{"compound": "BiCuPdS3", "space_group": "P212121", "system": "(010) surface, ending in BiCuPdS3 over BiCuPdS3, pattern: 1 of 2 that end so", "method": "r²SCAN", "specific surface energy [J/m2]": 0.66}